Computed values

According to r2SCAN meta-GGA, KBrF2 [R-3m] has a unit-cell volume (hexagonal axes, Z = 3) of 286.6 Å³.

According to r2SCAN+rVV10, Pt2ZnIn [I4/mmm] has a unit cell volume (8 atoms) of 125.4 Å³.

According to r2SCAN meta-GGA, Y3Sc2InAs6 [P3m1] has a unit-cell volume (12 atoms) of 276.3 Å³.

At the DFT (PBE) level, La2Mn13Fe4B2 [C2/m] shows a unit cell volume (Z = 2) of 555.7 Å³.

At the rev-vdW-DF2 level, Sr2NbTiO6 [P4/mmm] shows a volume of the unit cell of 127.8 Å³ and a number of atoms in the cell of 10.

According to r2SCAN+rVV10, double perovskite Cs2AgAuCl6 [I4/mmm] has a volume of the unit cell of 569.0 Å³ and a number of atoms in the cell of 20.

According to PET-MAD-S 1.6 (machine-learned potential), AgBaF3 [Pm-3m] has a volume of the unit cell of 90.51 Å³, a number of formula units Z of 1 and a volume per atom of 18.10 Å³.

According to DFT (PBEsol), SrCoF6 [R-3m] (remark: doubtful) has a cell volume (hexagonal axes) of 289.1 Å³ and a number of atoms in the cell of 24.

At the r2SCAN meta-GGA level, YScPd2 [Fm-3m] shows a volume of the unit cell of 315.0 Å³ and a number of atoms in the cell of 16.

According to PET-OMAD-S (machine-learned potential), MgCd2Se3 [P3m1] has a volume of the conventional unit cell of 164.9 Å³, a number of atoms in the cell of 6 and a volume per atom of 27.48 Å³.

According to r2SCAN meta-GGA, TiMoIr6 [P4/mmm] has a unit-cell volume (8 atoms) of 114.7 Å³.

At the PET-MAD-S 1.6 (machine-learned potential) level, Fr3Cu2AgSb2 [C2/m] shows a unit cell volume of 585.9 Å³ and a number of atoms in the cell of 16.

At the r2SCAN+SOC level, Ti6CuSe2 [P-62m] shows a unit cell volume (Z = 1) of 141.7 Å³.

At the MACE-MPA-0+D3(BJ) (machine-learned potential) level, alpha-V2O5 [Pmmn] shows a cell volume of 183.1 Å³ and a number of atoms in the cell of 14.

At the PET-OMAD-S (machine-learned potential) level, Zr5TiSi4 [P4/m] shows a cell volume V of 177.4 Å³, a number of formula units Z of 1 and a volume per atom of 17.74 Å³.

According to r2SCAN meta-GGA, MgAg5Zn4 [C222_1] has a volume of the unit cell of 640.4 Å³ and a number of formula units Z of 4.

According to DFT (PBE), AlInGa6Sb6As2 [Imm2] has a cell volume (32 atoms) of 936.9 Å³ and a volume per atom of 29.28 Å³.

According to HSE06 hybrid DFT, K2Hg2Cd4TeSe6 [P42nm] has a cell volume V of 917.7 Å³, a number of atoms in the cell of 30 and a volume per atom of 30.59 Å³.

According to r2SCAN meta-GGA, CaSi4O9 [P-1] has a unit cell volume (28 atoms) of 377.4 Å³ and a volume per atom of 13.48 Å³.

At the PBE+D3(BJ) level, alpha-quartz GeO2 [P3121] shows a volume of the conventional unit cell of 121.9 Å³ and a number of formula units Z of 3.

According to HISS, In3GaP4 [R-3m] has a volume of the conventional unit cell (hexagonal axes) of 462.8 Å³, a number of formula units Z of 3 and a volume per atom of 19.28 Å³.

At the r2SCAN+rVV10 level, CoAlGe [P4/nmm] shows a cell volume (Z = 2) of 83.72 Å³.

At the MACE-MPA-0 (machine-learned potential) level, hexagonal moly disilicide shows a volume of the conventional unit cell of 121.2 Å³ and a number of formula units Z of 3.

At the r2SCAN+rVV10 level, barium superoxide [R-3m] shows a unit-cell volume (hexagonal axes) of 213.2 Å³, a number of atoms in the cell of 15 and a volume per atom of 14.21 Å³.